[PET-OMAD-S (machine-learned potential)] SnPbSSe in R3m: conventional cell volume (hexagonal axes, Z = 3) = 311.8 Å³